Computed values

[r2SCAN meta-GGA] LaAu2Sb [Pmmn]: elastic constant (C44) = 21.7 GPa, elastic constant (C55) = 8.5 GPa, elastic constant (C66) = 38.0 GPa
[r2SCAN+rVV10] C10H14B2Cl4N2O4Pt [P-1]: elastic constant (C24) = -2.5 GPa, elastic constant (C25) = -6.3 GPa, elastic constant (C26) = 2.8 GPa, elastic constant (C34) = -9.9 GPa, elastic constant (C35) = -8.2 GPa, elastic constant (C36) = 7.1 GPa
[r2SCAN+U] Fe3Ge2O8 [P21/c]: elastic constant (C44) = 89.9 GPa, elastic constant (C55) = 67.7 GPa, elastic constant (C66) = 64.9 GPa, elastic constant (C15) = 1.2 GPa, elastic constant (C25) = -0.9 GPa, elastic constant (C35) = -1.9 GPa
[r2SCAN meta-GGA] HfZr3 [Pmm2]: elastic constant (C44) = 40.3 GPa, elastic constant (C55) = 48.9 GPa, elastic constant (C66) = 40.7 GPa
[r2SCAN meta-GGA] Ba2Fe4CP3 [Amm2]: elastic constant (C44) = 39.4 GPa, elastic constant (C55) = 38.6 GPa, elastic constant (C66) = 66.5 GPa
[r2SCAN meta-GGA] Y6Zn5In [Immm]: elastic constant (C44) = 53.5 GPa, elastic constant (C55) = 23.5 GPa, elastic constant (C66) = 53.3 GPa
[r2SCAN+U] Magnéli phase Ti6O11: elastic constant (C24) = 15.8 GPa, elastic constant (C25) = 0.3 GPa, elastic constant (C26) = -3.3 GPa, elastic constant (C34) = 0.2 GPa, elastic constant (C35) = -3.8 GPa, elastic constant (C36) = -16.8 GPa
[r2SCAN meta-GGA] MgHfAgAu [F-43m]: elastic constant (C11) = 148 GPa, elastic constant (C12) = 108 GPa, elastic constant (C44) = 64.8 GPa
[r2SCAN meta-GGA] ZrNb2C3 [Immm]: elastic constant (C11) = 546 GPa, elastic constant (C12) = 120 GPa, elastic constant (C13) = 188 GPa, elastic constant (C22) = 607 GPa, elastic constant (C23) = 123 GPa, elastic constant (C33) = 544 GPa
[r2SCAN meta-GGA] ScZrIn [P63/mmc]: elastic constant (C11) = 152 GPa, elastic constant (C12) = 74.7 GPa, elastic constant (C13) = 39.0 GPa, elastic constant (C33) = 153 GPa, elastic constant (C44) = 48.4 GPa
[r2SCAN meta-GGA] Hf2Mo2C3 [C2/m]: elastic constant (C44) = 140 GPa, elastic constant (C55) = 80.1 GPa, elastic constant (C66) = 195 GPa, elastic constant (C15) = 48.4 GPa, elastic constant (C25) = -0.6 GPa, elastic constant (C35) = 51.0 GPa
[r2SCAN meta-GGA] WRu7 [P-6m2]: elastic constant (C11) = 587 GPa, elastic constant (C12) = 204 GPa, elastic constant (C13) = 196 GPa, elastic constant (C33) = 664 GPa, elastic constant (C44) = 192 GPa
[r2SCAN+rVV10 and r2SCAN] HgZn2Se3 [Cc]: elastic constant (C46) = -8.7 GPa
[r2SCAN+U] quadruple perovskite SmCu3Mn4O12: elastic constant (C11) = 354 GPa, elastic constant (C12) = 150 GPa, elastic constant (C44) = 114 GPa
[r2SCAN meta-GGA] La3Ru2Zn4 [C2/m]: elastic constant (C11) = 89.4 GPa, elastic constant (C12) = 61.9 GPa, elastic constant (C13) = 45.1 GPa, elastic constant (C22) = 117 GPa, elastic constant (C23) = 59.9 GPa, elastic constant (C33) = 81.8 GPa
[r2SCAN meta-GGA] La4Bi2O9 [P1]: elastic constant (C11) = 97.4 GPa, elastic constant (C12) = 28.1 GPa, elastic constant (C13) = 36.5 GPa, elastic constant (C22) = 115 GPa, elastic constant (C23) = 44.4 GPa, elastic constant (C33) = 107 GPa
[r2SCAN meta-GGA] Pd7InP2 [I4/mmm]: elastic constant (C11) = 229 GPa, elastic constant (C12) = 158 GPa, elastic constant (C13) = 122 GPa, elastic constant (C33) = 246 GPa, elastic constant (C44) = 45.3 GPa, elastic constant (C66) = 55.7 GPa
[r2SCAN meta-GGA] NbCoNiIn [F-43m]: elastic constant (C11) = 232 GPa, elastic constant (C12) = 141 GPa, elastic constant (C44) = 103 GPa
[r2SCAN meta-GGA] monoclinic indium orthovanadate [C2/m]: elastic constant (C46) = -0.9 GPa
[r2SCAN meta-GGA] Rh2PdSn4 [C2/m]: elastic constant (C46) = 5.4 GPa
[r2SCAN meta-GGA] Ba4GaSn [P-1]: elastic constant (C11) = 26.6 GPa, elastic constant (C12) = 8.7 GPa, elastic constant (C13) = 9.4 GPa, elastic constant (C22) = 32.7 GPa, elastic constant (C23) = 13.3 GPa, elastic constant (C33) = 34.3 GPa
[r2SCAN+rVV10] Ni2VS3 [P21/m]: elastic constant (C46) = 28.0 GPa
[r2SCAN+rVV10] C26H14F4I2N6 [P-1]: elastic constant (C24) = 4.1 GPa, elastic constant (C25) = 1.1 GPa, elastic constant (C26) = 0.1 GPa, elastic constant (C34) = 1.6 GPa, elastic constant (C35) = -3.0 GPa, elastic constant (C36) = -2.2 GPa
[r2SCAN+U] double perovskite Tb2NiMnO6: elastic constant (C44) = 117 GPa, elastic constant (C55) = 89.3 GPa, elastic constant (C66) = 99.4 GPa, elastic constant (C15) = -0.1 GPa, elastic constant (C25) = -7.5 GPa, elastic constant (C35) = 12.1 GPa
[r2SCAN+rVV10] Zn2Sn2SbP3 [C2]: elastic constant (C46) = 0.0 GPa
[r2SCAN+rVV10] Ti2AsSe6 [C2/m]: elastic constant (C11) = 46.9 GPa, elastic constant (C12) = 23.2 GPa, elastic constant (C13) = 35.4 GPa, elastic constant (C22) = 106 GPa, elastic constant (C23) = 25.8 GPa, elastic constant (C33) = 59.5 GPa
[r2SCAN meta-GGA] Cs2U2W2O13 [P-1]: elastic constant (C44) = 39.3 GPa, elastic constant (C55) = 9.9 GPa, elastic constant (C66) = 16.2 GPa, elastic constant (C14) = 1.6 GPa, elastic constant (C15) = -2.8 GPa, elastic constant (C16) = -5.1 GPa
[r2SCAN meta-GGA] NbRuRhIr [Pmmm]: elastic constant (C44) = 218 GPa, elastic constant (C55) = 225 GPa, elastic constant (C66) = 231 GPa
[r2SCAN meta-GGA] C15 HfZn2 [Fd-3m]: elastic constant (C11) = 219 GPa, elastic constant (C12) = 74.0 GPa, elastic constant (C44) = 80.1 GPa
[r2SCAN meta-GGA] BaCuP2O7 [P-1]: elastic constant (C45) = 4.2 GPa, elastic constant (C46) = 0.2 GPa, elastic constant (C56) = -4.8 GPa
[r2SCAN meta-GGA] Mg8CuGa2 [C2/m]: elastic constant (C46) = -1.0 GPa
[r2SCAN meta-GGA] La11Cu4Si6 [C2/m]: elastic constant (C44) = 37.8 GPa, elastic constant (C55) = 20.5 GPa, elastic constant (C66) = 32.0 GPa, elastic constant (C15) = -3.7 GPa, elastic constant (C25) = -0.2 GPa, elastic constant (C35) = -3.4 GPa